PBEsol predicts that In2Ga4As3Sb3 [P3m1] has a unit cell volume (Z = 1) of 329.3 Å³.